- Y2GaP3 [No. 160]: r2SCAN+rVV10 unit cell volume (hexagonal axes) 404.3 Å³, number of formula units Z 3
- BeCdSn2As4 [I-42m]: r2SCAN+rVV10 unit cell volume (16 atoms) 395.2 Å³
- BaSr2V6O15 [C2]: PBE+U unit cell volume 604.8 Å³, number of atoms in the cell 48, volume per atom 12.60 Å³
- WS2 (tungsten disulphide) [No. 194]: GFN1-xTB (tight binding) unit cell volume 102.4 Å³, number of atoms in the cell 6
- NaCl-type scandium monoantimonide: optB88-vdW unit cell volume (Z = 4) 203.4 Å³
- Li2Al2Te3Se [C2]: HSE06+D3 unit cell volume (16 atoms) 421.3 Å³
- BeHgS2 [No. 26]: PET-OMat-S (machine-learned potential) unit cell volume (8 atoms) 158.4 Å³
- antifluorite lithium sulphide [No. 225]: PET-OMat-S (machine-learned potential) unit cell volume (Z = 4) 184.9 Å³
- Cs3HgMn2Br9 [No. 160]: r2SCAN+U+rVV10 unit cell volume (hexagonal axes) 1475 Å³, number of formula units Z 3, volume per atom 32.78 Å³
- marcasite-type nickel diantimonide: PET-MAD-S 1.6 (machine-learned potential) unit cell volume (Z = 2) 127.1 Å³
- Li2NaInI4 [No. 10]: PBEsol unit cell volume (8 atoms) 248.6 Å³
- BaSrZr2O6 [No. 123]: CHGNet 0.3.0 (machine-learned potential) unit cell volume (10 atoms) 151.0 Å³
- Al2Ga2SbAs3 [No. 25]: GFN1-xTB (tight binding) unit cell volume 191.4 Å³, number of formula units Z 1, volume per atom 23.92 Å³
- TaNiSi [No. 216]: MS2 unit cell volume 177.1 Å³, number of formula units Z 4
- Cd2TeS [No. 160]: r2SCAN+rVV10 unit cell volume (hexagonal axes) 354.8 Å³, number of formula units Z 3
- NbAlB4 [No. 47]: revPBE unit cell volume (6 atoms) 53.40 Å³, volume per atom 8.900 Å³
- pretulite (scandium orthophosphate): SevenNet-l3i5 (machine-learned potential) unit cell volume (24 atoms) 259.2 Å³, volume per atom 10.80 Å³
- Ta3VW2 [No. 123]: r2SCAN unit cell volume (Z = 1) 99.14 Å³
- CsTaCl6 [C2/c]: rev-vdW-DF2 unit cell volume 912.0 Å³, number of formula units Z 4, volume per atom 28.50 Å³
- D022 TaPd3 [I4/mmm]: WC unit cell volume 120.5 Å³, number of formula units Z 2
- AlSbO4 (aluminium antimonate) [No. 63]: r2SCAN unit cell volume 276.4 Å³, number of formula units Z 4
- BaPtSi [No. 198]: r2SCAN+rVV10 unit cell volume 294.1 Å³, number of atoms in the cell 12
- La2Sb [No. 139]: MACE-MPA-0 (machine-learned potential) unit cell volume (12 atoms) 394.3 Å³, volume per atom 32.86 Å³
- Co3AlB [Pm-3m]: MS2 (remark: doubtful) unit cell volume (Z = 1) 52.85 Å³